compound, system, method, remark, result
Si(110)/NiSi₂(110) heterointerface with In atoms occupying Si sites, 1.59×10¹⁴/cm², r2SCAN meta-GGA, an idealized interface; this method failed its lab check, solute segregation energy ΔE_seg referenced to a bulk-like site in Si -1.03 eV; energy to transfer the dopant from the NiSi₂ interior to the interface -0.31 eV; transfer energy from bulk Si to bulk NiSi₂ -0.73 eV; change in the conduction-band Schottky barrier with dopant segregation (doped − undoped) 0.05 eV
O interstitial at the Er₃Si₅(0001)/Si(111) interface, 1.3×10¹⁴/cm², HSE06 hybrid DFT, another sort of site lies lower; an idealized interface; the same calculation in r2SCAN failed its lab check, solute segregation energy ΔE_seg referenced to a bulk-like site in Si -1.61 eV; energy to transfer the dopant from the Er₃Si₅ interior to the interface -1.07 eV; transfer energy from bulk Si to bulk Er₃Si₅ -0.54 eV
C_Si at the rough SiO₂/Si(001) interface, 1.69×10¹⁴/cm², HSE06 hybrid DFT, a lone dopant may differ; an idealized interface; this method failed its lab check, "solute segregation energy ΔE_seg referenced to a bulk-like site in Si -0.80 eV; ΔV_dopant (electron energy, SiO₂ − Si) -0.05 eV"
GaAs/Ge(001) heterojunction with Zn replacing an interfacial Ge atom, 1.55×10¹⁴/cm², r2SCAN meta-GGA, -, solute segregation energy ΔE_seg referenced to a bulk-like site in Ge -0.57 eV
C54-TiSi₂(311) contact on Si(111) with Te_Si at the interface, 1.3×10¹⁴/cm², HSE06 hybrid DFT, the contact is strongly strained; an idealized interface; the same calculation in r2SCAN failed its lab check, solute segregation energy ΔE_seg referenced to a bulk-like site in Si -1.90 eV; ΔE_seg from C54-TiSi₂ -0.58 eV; ΔE_part (C54-TiSi₂ − Si) -1.32 eV
B_Si at the C49-TiSi₂(010)/Si(001) interface, 1.69×10¹⁴/cm², r2SCAN meta-GGA, another sort of site lies lower; the contact is strongly strained; the reference site may not be converged; an idealized interface; this method failed its lab check, solute segregation energy ΔE_seg referenced to a bulk-like site in Si -0.58 eV; E_seg (bulk C49-TiSi₂ → interface) 0.46 eV; ΔE_partition (Si → C49-TiSi₂) -1.04 eV
C in place of Si at the interface of TiSi(101) on Si(001), 1.69×10¹⁴ per cm², HSE06 hybrid DFT, another sort of site lies lower; a lone dopant may differ; an idealized interface; the same calculation in r2SCAN failed its lab check, solute segregation energy ΔE_seg referenced to a bulk-like site in Si -0.20 eV; energy to transfer the dopant from the TiSi interior to the interface -0.77 eV; transfer energy from bulk Si to bulk TiSi 0.58 eV; change in the conduction-band Schottky barrier with dopant segregation (doped − undoped) 0.01 eV